{"formula": "KLaSiSe4", "sg": "P21", "xc": "r²SCAN+rVV10", "Si–Se nearest-neighbor distance [Å]": 2.24, "La–Se nearest-neighbor distance [Å]": 3.02, "K–Se nearest-neighbor distance [Å]": 3.35}
{"formula": "Zr3AuZn8", "sg": "R3m, no. 160", "xc": "r²SCAN", "smallest zinc–zinc separation d_min [Å]": 2.54, "Zr–Zn nearest-neighbor distance [Å]": 2.97, "Au–Zn nearest-neighbor distance [Å]": 3.01}
{"formula": "BaMg2Si2O7", "sg": "C2/c", "xc": "r²SCAN", "Si–O nearest-neighbor distance [Å]": 1.60, "Mg–O nearest-neighbor distance [Å]": 1.95, "Ba–O nearest-neighbor distance [Å]": 2.72}
{"formula": "Fe2O3", "sg": "Ia-3, no. 206", "xc": "r²SCAN+U", "Fe–O nearest-neighbor distance [Å]": 1.97}
{"formula": "Cs5TaO4F2", "sg": "Amm2", "xc": "r²SCAN+rVV10", "Ta–O nearest-neighbor distance [Å]": 1.86, "Cs–F nearest-neighbor distance [Å]": 2.89, "Cs–O nearest-neighbor distance [Å]": 2.89}
{"formula": "C9H10O3", "sg": "P21, no. 4", "xc": "r²SCAN+rVV10", "H–O nearest-neighbor distance [Å]": 1.00, "C–H nearest-neighbor distance [Å]": 1.08, "C–O nearest-neighbor distance [Å]": 1.23}
{"formula": "SrLaAuS3", "sg": "Cmcm, no. 63", "xc": "r²SCAN", "Au–S nearest-neighbor distance [Å]": 2.49, "La–S nearest-neighbor distance [Å]": 2.92, "Sr–S nearest-neighbor distance [Å]": 3.00}
{"formula": "C28H22CuN8O6", "sg": "P-1, no. 2", "xc": "r²SCAN+rVV10", "O–H nearest-neighbor distance [Å]": 0.98, "N–H nearest-neighbor distance [Å]": 1.03, "C–H nearest-neighbor distance [Å]": 1.08, "C–O nearest-neighbor distance [Å]": 1.25, "C–N nearest-neighbor distance [Å]": 1.33, "smallest carbon–carbon separation d_min [Å]": 1.38}